Within r²SCAN, CuLi2PO4 (Pmn2_1, No. 31) is found to have a unit-cell volume of 161.0 Å³ and a number of formula units Z of 2.